First-principles data

crystal, space group, theory, cell volume V [Å³], number of atoms in the cell
Nb2O5, P2/m, GGA-PBEsol, 96.17, 7